DFT results

| Crystal | Symmetry | System | Method | Median free path (heat carriers) [nm] | Median speed (heat carriers) [km/s] | Median lifetime (heat carriers) [ps] |
|---|---|---|---|---|---|---|
| Ga2SbP | I-42d | at 300 K | r2SCAN | 290 | 2.4 | 120 |
| Sc2Se3 | R-3 | at 600 K | r2SCAN | 21 | 2.5 | 7.9 |
| olivine-type Mg₂SiSe₄ | - | temp. 600 K | r2SCAN | 14 | 2.3 | 5.2 |
| Fe3 Ga4 | No. 12 | temp. 600 K | r2SCAN | 10 | 2.5 | 3.5 |
| Mn2CoGa | Imm2 | at 600 K | r2SCAN | 7.4 | 2.7 | 2.6 |
| Ca4 O9 Ta2 | No. 165 | temp. 300 K | r2SCAN | 44 | 2.9 | 14 |
| Ge1 N3 P1 | No. 4 | temp. 300 K | r2SCAN | 380 | 4.7 | 69 |
| Al1 Ga1 Mg1 Se4 | No. 82 | temp. 600 K | r2SCAN+rVV10 | 41 | 2.3 | 16 |
| olivine-type NaEuGeO₄ | - | temp. 300 K | r2SCAN | 31 | 2.5 | 13 |